## Ga2SbAs in I-42d
r2SCAN+rVV10 results
V/N: 25 Å3/atom